Simulation summary

compound	space group	method	calculated energy gap [eV]
Li$_3$Zn$_2$SbO$_6$	C2/m	r2SCAN	3.38